Compound; Space group; Theory; Result
orthorhombic YRu₂GeC; Cmcm; DFT (r2SCAN); "E_hull 0.0 meV/atom; cohesive energy E_c 6.20 eV atom⁻¹; DOS at E_F 0.47 per eV per atom; band value of the electronic specific heat coefficient 5.50 mJ/(mol K²); crystal density 8.02 g/cm3"
hexagonal BaPd; P6₃/mmc; DFT (r2SCAN); "E_hull 0.0 meV/atom; cohesive energy E_c 3.66 eV atom⁻¹; DOS at E_F 0.23 per eV per atom; band value of the electronic specific heat coefficient 1.10 mJ/(mol K²); crystal density 6.50 g/cm3"
Ti5Pd4In; Pmmm; DFT (r2SCAN); "E_hull 52 meV/atom; cohesive energy E_c 4.69 eV atom⁻¹; DOS at E_F 0.77 per eV per atom; band value of the electronic specific heat coefficient 18.3 mJ/(mol K²); crystal density 8.01 g/cm3"
orthorhombic SmNiGe; Pnma; DFT (r2SCAN); "E_hull 13 meV/atom; DOS at E_F 0.72 per eV per atom; band value of the electronic specific heat coefficient 5.10 mJ/(mol K²); crystal density 8.46 g/cm3"
rhombohedral Ca₄MnNb₃N₈; R3̄m; DFT (r2SCAN); "E_hull 49 meV/atom; cohesive energy E_c 5.58 eV atom⁻¹; DOS at E_F 0.31 per eV per atom; band value of the electronic specific heat coefficient 11.7 mJ/(mol K²); crystal density 5.19 g/cm3"
monoclinic Ca₈CuIn₂; C2/m; DFT (r2SCAN); "E_hull 46 meV/atom; cohesive energy E_c 2.56 eV atom⁻¹; DOS at E_F 0.70 per eV per atom; band value of the electronic specific heat coefficient 18.3 mJ/(mol K²); crystal density 2.87 g/cm3"
monoclinic Sr₆NiIr; C2/m; r2SCAN+rVV10; "E_hull 89 meV/atom; cohesive energy E_c 3.04 eV atom⁻¹; DOS at E_F 0.53 per eV per atom; band value of the electronic specific heat coefficient 9.92 mJ/(mol K²); crystal density 3.96 g/cm3; spin-orbit-corrected formation energy per atom -0.006 eV atom⁻¹"
tetragonal Ta₂RuPt; I4/mmm; DFT (r2SCAN); "E_hull 41 meV/atom; cohesive energy E_c 7.49 eV atom⁻¹; DOS at E_F 0.61 per eV per atom; band value of the electronic specific heat coefficient 5.80 mJ/(mol K²); crystal density 17.16 g/cm3; spin-orbit-corrected formation energy per atom -0.520 eV atom⁻¹"
cubic Mn₃Fe₂; P4₁32; DFT (r2SCAN); "E_hull 106 meV/atom; cohesive energy E_c 3.70 eV atom⁻¹; DOS at E_F 0.83 per eV per atom; band value of the electronic specific heat coefficient 9.75 mJ/(mol K²); crystal density 7.00 g/cm3"
ZrPtAl5; P4/mmm; DFT (r2SCAN); "E_hull 51 meV/atom; cohesive energy E_c 4.85 eV atom⁻¹; DOS at E_F 0.31 per eV per atom; band value of the electronic specific heat coefficient 5.04 mJ/(mol K²); crystal density 5.82 g/cm3; spin-orbit-corrected formation energy per atom -0.660 eV atom⁻¹"
orthorhombic TmCoGe₂; Cmcm; DFT (r2SCAN); "E_hull 34 meV/atom; DOS at E_F 0.41 per eV per atom; band value of the electronic specific heat coefficient 3.84 mJ/(mol K²); crystal density 9.09 g/cm3"
Ni2Rh9Pt; P4/mmm; DFT (r2SCAN); "E_hull 41 meV/atom; cohesive energy E_c 5.31 eV atom⁻¹; DOS at E_F 1.11 per eV per atom; band value of the electronic specific heat coefficient 31.3 mJ/(mol K²); crystal density 12.71 g/cm3; spin-orbit-corrected formation energy per atom 0.014 eV atom⁻¹"
tetragonal FePd₅S; P4/mmm; DFT (r2SCAN); "E_hull 38 meV/atom; cohesive energy E_c 4.22 eV atom⁻¹; DOS at E_F 0.47 per eV per atom; band value of the electronic specific heat coefficient 7.70 mJ/(mol K²); crystal density 9.83 g/cm3"
orthorhombic Y₆Fe₂Au; Immm; DFT (r2SCAN); "E_hull 90 meV/atom; cohesive energy E_c 4.32 eV atom⁻¹; DOS at E_F 0.85 per eV per atom; band value of the electronic specific heat coefficient 18.00 mJ/(mol K²); crystal density 6.15 g/cm3; spin-orbit-corrected formation energy per atom -0.161 eV atom⁻¹"
tetragonal Ba₂RhAuGa; P4/nmm; DFT (r2SCAN); "E_hull 26 meV/atom; cohesive energy E_c 3.84 eV atom⁻¹; DOS at E_F 0.45 per eV per atom; band value of the electronic specific heat coefficient 5.30 mJ/(mol K²); crystal density 6.84 g/cm3; spin-orbit-corrected formation energy per atom -0.676 eV atom⁻¹"
tetragonal FeCuAl; P4/nmm; DFT (r2SCAN); "E_hull 26 meV/atom; cohesive energy E_c 4.25 eV atom⁻¹; DOS at E_F 0.45 per eV per atom; band value of the electronic specific heat coefficient 3.18 mJ/(mol K²); crystal density 6.57 g/cm3"